Formula, Space group, Method, Result, observed
orthorhombic Cs₂O, "Pnma, orthorhombic", DFT-HSE06, calculated band gap 1.97 eV, Cs2O (R-3m): band gap 2.0 eV
trigonal Ta₂C (0001)/rhombohedral MgTiO₃ (011̄2), -, r2SCAN+rVV10, shortest distance across 2.05 Å; interface dipole 1.78 eV, -
monoclinic Ag₂KRb₃As₂, "Pm, monoclinic", DFT-HSE06, calculated least direct gap 1.81 eV; calculated band gap with spin-orbit coupling 1.80 eV, -
monoclinic Zn₄Cu₅Pd, "C2/m, monoclinic", DFT-r2SCAN, colour CIELAB (L*) 85; colour CIELAB (a*) 6; colour CIELAB (b*) 13; colour CIELAB (C*) 15, -
Ba3Pt4In4, Immm, DFT-r2SCAN, colour CIELAB (L*) 73; colour CIELAB (a*) 4; colour CIELAB (b*) 1; colour CIELAB (C*) 4, -
hexagonal Sn₃PtPd₂La₃, "P6̄2m, hexagonal", DFT-r2SCAN, absorption of a small sphere in water (400 to 700 nm) 13 μm²/μm³; absorption of a small sphere in water (700 to 1350 nm) 3.4 μm²/μm³, -
cubic Ba₃GeS₅, "P4̄3m, cubic", r2SCAN+D3(BJ), electron effective mass 0.66 m_e, -
Mn(SCN)2, C2/m, r2SCAN+rVV10, mean Bader charge (Mn) 1.42 e; mean Bader charge (C) 0.59 e; mean Bader charge (N) -1.45 e; mean Bader charge (S) 0.15 e, -